Calculated properties

When alpha-Cs₂CdI₄ in P2₁/m, #11 is calculated with r2SCAN+rVV10, the calculated direct gap Eg,dir with spin-orbit coupling included is 3.04 eV.